When CaAl2SiC3 [Pnma] is calculated with diffusion Monte Carlo on cohesion (with LDA's fixed nodes, against r²SCAN), the ΔE_coh (DMC − DFT) is -0.10 eV atom⁻¹.